We ran GGA-PBEsol on tetragonal AmOCl (americium oxychloride) in P4/nmm and found that its magnetic moment is 2.0 μB per atom.
When Ag3In2Sn2 in C2/m is calculated with r²SCAN, the n(Ag 4d) per atom summed over filled states is 9.8, the Ag 4d-band center vs. E$_{F}$ (occupied states) is -5.38 eV, the n(In 5s) per atom summed over filled states is 1.3, the In 5s-band center vs. E$_{F}$ (occupied states) is -5.57 eV, the n(In 5p) per atom summed over filled states is 2.1 and the In 5p-band center vs. E$_{F}$ (occupied states) is -3.66 eV.
When Na6GaP3 in P-1 is calculated with r²SCAN, the band gap pressure coefficient is 132 meV/GPa, the calculated V(dE_g/dV) is -3.71 eV, the calculated logarithmic volume derivative of the minimum direct bandgap is -3.37 eV and the incompressibility K is 28.2 GPa.
When tetragonal La$_{3}$Mn$_{2}$N$_{6}$ in I4/mmm is calculated with r²SCAN, the reflectivity for light of wavelength 450 nm is 34 %, the reflectivity for light of wavelength 550 nm is 33 %, the reflectivity for light of wavelength 633 nm is 33 % and the reflectivity for light of wavelength 650 nm is 33 %.